First-principles data

Q: What does r²SCAN+U give for ScCrAsO6 (P42nm)?
A: The Curie point is 26 K, the magnetic ordering temperature in the mean-field approximation is 35 K, the Weiss temperature is 35 K, the bandwidth of spin-wave excitations is 20 meV, the spin-wave stiffness is 34 meV Å² and the exchange stiffness constant is 0.30 pJ/m.

Task: estimate the r²SCAN result for tetragonal RhCrO4 (I4_1md).
Answer: Curie point 437 K, magnetic ordering temperature in the mean-field approximation 588 K and Weiss temperature 588 K

Q: What does r²SCAN+U give for rhombohedral SnHfNi2O6 (R3)?
A: The Curie point is 45 K, the magnetic ordering temperature in the mean-field approximation is 63 K, the Weiss temperature is -66 K and the bandwidth of spin-wave excitations is 17 meV.

Q: What does r²SCAN give for cubic IrNi3 (Pm-3m)?
A: The Curie point is 746 K, the magnetic ordering temperature in the mean-field approximation is 980 K, the Weiss temperature is 959 K and the bandwidth of spin-wave excitations is 1180 meV.

Q: What does r²SCAN+U give for monoclinic FeMgAc2O6 (C2/m)?
A: The Curie point is 11 K, the magnetic ordering temperature in the mean-field approximation is 21 K, the Weiss temperature is 21 K, the bandwidth of spin-wave excitations is 9.2 meV, the spin-wave stiffness is 5.4 meV Å² and the exchange stiffness constant is 0.07 pJ/m.

Q: What does r²SCAN give for orthorhombic AlCo2Y2 (Immm)?
A: The Curie point is 553 K, the magnetic ordering temperature in the mean-field approximation is 904 K, the Weiss temperature is 904 K and the bandwidth of spin-wave excitations is 783 meV.

Task: estimate the r²SCAN result for double perovskite ReCoBa2O6.
Answer: Curie point 171 K, magnetic ordering temperature in the mean-field approximation 272 K and Weiss temperature -344 K

Q: What does r²SCAN+U give for orthorhombic Mn2BiLaO6 (Pmc2_1)?
A: The Curie point is 194 K, the magnetic ordering temperature in the mean-field approximation is 322 K, the Weiss temperature is 322 K and the bandwidth of spin-wave excitations is 90 meV.
In experiments on La0.5Bi0.5MnO3 (alloy, perovskite), the Curie temperature is 80 K (glassy ferromagnet, short-range order, magnetization).

Task: estimate the r²SCAN result for orthorhombic AlFeTi (Cmcm).
Answer: Curie point 732 K, magnetic ordering temperature in the mean-field approximation 1070 K, Weiss temperature 1070 K and bandwidth of spin-wave excitations 759 meV

Task: estimate the r²SCAN result for tetragonal Mn2CrV3 (P4/mmm) (remark: may be wrong, to judge by measurements).
Answer: Curie point 2330 K, magnetic ordering temperature in the mean-field approximation 3290 K, Weiss temperature -7350 K and bandwidth of spin-wave excitations 947 meV

Q: What does r²SCAN+U+rVV10 give for monoclinic TiMn5O12 (C2/m)?
A: The Curie point is 69 K, the magnetic ordering temperature in the mean-field approximation is 160 K, the Weiss temperature is 140 K, the bandwidth of spin-wave excitations is 45 meV, the spin-wave stiffness is 19 meV Å² and the exchange stiffness constant is 0.59 pJ/m.

Q: What does r²SCAN give for La2Ge (P-62m)?
A: The Curie point is 548 K, the magnetic ordering temperature in the mean-field approximation is 1040 K, the Weiss temperature is 997 K and the bandwidth of spin-wave excitations is 1120 meV.

Task: estimate the r²SCAN result for orthorhombic In2MgBa8 (Immm).
Answer: Curie point 117 K, magnetic ordering temperature in the mean-field approximation 147 K and Weiss temperature -27 K

Task: estimate the r²SCAN+U result for spodiosite-type CrCa2O4Cl.
Answer: Curie point 2.1 K, magnetic ordering temperature in the mean-field approximation 2.8 K, Weiss temperature 2.8 K, bandwidth of spin-wave excitations 2.6 meV, spin-wave stiffness 7.1 meV Å² and exchange stiffness constant 0.02 pJ/m

Q: What does r²SCAN+U give for orthorhombic Nb2Ni4O9 (Pbcn)?
A: The Curie point is 33 K, the magnetic ordering temperature in the mean-field approximation is 62 K, the Weiss temperature is -55 K and the bandwidth of spin-wave excitations is 23 meV.

Q: What does r²SCAN+U give for monoclinic AlNiNa2O4 (P2/m)?
A: The Curie point is 53 K, the magnetic ordering temperature in the mean-field approximation is 77 K, the Weiss temperature is 77 K, the bandwidth of spin-wave excitations is 77 meV, the spin-wave stiffness is 101 meV Å² and the exchange stiffness constant is 0.52 pJ/m.

Q: What does r²SCAN+U give for triclinic MgFeVP4O14 (P1)?
A: The Curie point is 8.8 K, the magnetic ordering temperature in the mean-field approximation is 13 K, the Weiss temperature is -12 K, the bandwidth of spin-wave excitations is 4.0 meV, the spin-wave stiffness is 18 meV Å² and the exchange stiffness constant is 0.08 pJ/m.

Q: What does r²SCAN+U+rVV10 give for monoclinic VCuTlCl5 (C2/c)?
A: The Curie point is 17 K, the magnetic ordering temperature in the mean-field approximation is 22 K, the Weiss temperature is 22 K, the bandwidth of spin-wave excitations is 11 meV, the spin-wave stiffness is 44 meV Å² and the exchange stiffness constant is 0.19 pJ/m.